Task: estimate the hybrid DFT (HSE06) result for AgCuBa$_2$Sb$_2$ (P$\bar{6}$m2, no. 187) (1:1 superlattice).
Answer: formation energy per atom -0.89 eV/atom

Q: What does hybrid DFT (HSE06) give for In4AsP3 (Amm2)?
A: The calculated minimum direct band gap is 1.11 eV.